Computed values

Crystal & Space group & Case & Functional & Remark & Result \\
\hline
C$_{14}$H$_{14}$N$_{4}$O$_{4}$ & No. 2 & - & r2SCAN+rVV10 & - & CBM effective mass 5.10 m_e \\
Ti$_{0.3333}$O$_{0.6667}$ glass & - & chromium substitutional on titanium, mean over sites & HSE06 hybrid DFT & this method missed its lab check; a learned potential made the glass & unrelaxed charge transition level from E$_{VBM}$, +1 → +2 in the +1 geometry 0.06 eV; vertical charge transition level below the CBM, charge +1 to +2 4.18 eV; unrelaxed charge transition level from E$_{VBM}$, +1 → 0 in the +1 geometry 3.03 eV; vertical charge transition level below the CBM, charge +1 to 0 1.22 eV \\
Zn$_{5}$Se$_{3}$STe & No. 8 & -1% biaxial strain in the (001) plane & Stillinger-Weber (force field) & - & cell volume per atom 23.2 A^3/atom \\
lithium niobite (LiNbO$_{2}$) & No. 194 & chlorine substitutional on oxygen & r2SCAN with HSE06 band edges & - & free-to-bound emission linewidth at 300 K (hole capture in charge state 0) 0.34 eV \\
rutile IrO$_{2}$(100)/rhombohedral CsICl$_{2}$(10$\bar{1}$1) junction & - & - & r2SCAN+rVV10 & - & minimum interfacial distance 2.31 Å; interface dipole (ID) -0.13 eV \\
PtTm$_{2}$(100) & No. 62 & terminated by a half layer of Tm over Tm & r2SCAN meta-GGA & - & WF 2.80 eV \\
Pd2S & P63/mmc & - & r2SCAN+rVV10 & - & ΔH$_{f}$ -0.23 eV per atom \\
La6MgZn5 & Immm & - & r2SCAN meta-GGA & - & ΔH$_{f}$ -0.29 eV per atom \\
NiCoSc$_{6}$ & No. 47 & +2.4% uniaxial strain along [010], other dimensions held & DFT (PBEsol) & - & calculated E$_{gap}$ 0.00 eV \\
PdSrGe & No. 14 & - & r2SCAN meta-GGA & - & real part of the dielectric constant at a wavelength of 633 nm -2.6; optical dielectric constant (imaginary part, 633 nm) 16 \\
Ga$_{2}$Au$_{3}$Pd$_{4}$ & No. 12 & - & r2SCAN meta-GGA & - & cell volume per atom 15.8 A^3/atom \\
BaSiP$_{2}$O$_{8}$ & No. 12 & interstitial hydrogen & DD-RSH-CAM & - & transition level ε(+/−) measured from the VBM 6.37 eV; transition level ε(+/−) measured down from the CBM 3.54 eV \\